According to DFT-LDA, the (101) face of Mg₂Ni (I4/mcm, no. 140) (slab thickness = 7.9 Å) (remark: doubtful) has a N(E) within ~0.2 eV of E_F of 0.456 states/eV per atom.